Simulation summary

Within r²SCAN+U, Ba2BiCu4O8 in Cmmm is found to have a plasma frequency ω$_{p}$ of 2.12 eV, a Fermi-surface rms average of v$_{F}$ of 3.85 ×10⁵ m/s, a product of resistivity and mean free path of 49.5 ×10⁻¹⁶ Ω m², a minimum plasma frequency of 0.19 eV, a largest principal value of ω$_{p}$ of 3.65 eV and a ρλ product along the best axis of 17.3 ×10⁻¹⁶ Ω m².

Within r²SCAN+U, a random substitutional alloy of Sr$_{2}$V$_{0.25}$Sn$_{0.75}$O$_{4}$ in I4/mmm, No. 139 is found to have a mean V–O NN distance of 1.95 Å and a mean Sn–O NN distance of 2.05 Å.

Within r2SCAN, orthorhombic Pr$_{2}$ThS$_{5}$ in Pnma, No. 62 is found to have a Fröhlich α (electrons) of 1.35, an electron polaron binding energy of 49 meV, an e⁻ polaron eff. mass of 0.82 m₀, a Fröhlich α (holes) of 1.53, a polaron binding energy for holes of 55 meV and an average LO phonon energy of 35 meV.

monoclinic K$_{6}$Ti$_{2}$OS$_{6}$ in P2$_{1}$/c, No. 14 was studied in r²SCAN+rVV10, where its electron mass parallel to the b-axis equals 4.4 m₀, its electron effective mass along c equals 4.9 m₀ and its electron effective mass m* parallel to the reciprocal axis a* equals 11 m₀.